Calculated properties

formula  space group  functional  result
CoGe₂  Fm3̄m, #225  MACE-MPA-0 (machine-learned potential)  cell volume V 180.8 Å³; number of atoms in the cell 12
Ga₅OsRu₂Co₄  P4/mmm, #123  r2SCAN  unit-cell volume (48 atoms) 593.8 Å³; volume per atom 12.37 Å³
Ti₃N₄  P3̄m1, #164  r2SCAN  volume of the conventional unit cell 133.4 Å³; number of atoms in the cell 14
ZnZrCd  P4/nmm, #129  r2SCAN  unit cell volume (Z = 2) 116.6 Å³
Ba2CuAs  R-3m  r2SCAN  unit cell volume (hexagonal axes, 12 atoms) 457.9 Å³
TcRuCa₂O₆  P2₁/c, #14  r2SCAN  volume of the unit cell 229.0 Å³; number of atoms in the cell 20; volume per atom 11.45 Å³
Pu₂SrRb₃O₉  Cm, #8  r2SCAN  volume of the conventional unit cell (30 atoms) 504.6 Å³; volume per atom 16.82 Å³
HgCd₃S₂SeTe  Amm2, #38  PET-OMat-S (machine-learned potential)  unit-cell volume (16 atoms) 475.9 Å³
Zn₂Ni₃Ti  P4/mmm, #123  r2SCAN  cell volume (Z = 1) 72.87 Å³
Cd₂BN₂Cl  C2/c, #15  r2SCAN-L  unit-cell volume (Z = 4) 420.8 Å³
3R-ScAgO₂  -  HSE06  unit-cell volume (hexagonal axes) 166.2 Å³; number of formula units Z 3
DyBi2O4Cl  P4/mmm  r2SCAN  unit-cell volume 133.6 Å³; number of atoms in the cell 8
Al₂Rh₃Fe  P4/mmm, #123  HSE06  cell volume (6 atoms) 79.34 Å³; volume per atom 13.22 Å³
RuBe  Pm-3m  PBE  cell volume V (2 atoms) 21.58 Å³
AlSc₄YN₆  Cm, #8  PET-OMat-S (machine-learned potential)  volume of the unit cell (24 atoms) 280.8 Å³; volume per atom 11.70 Å³
ReLi₂P  P4/nmm, #129  r2SCAN  unit cell volume (8 atoms) 99.68 Å³; volume per atom 12.46 Å³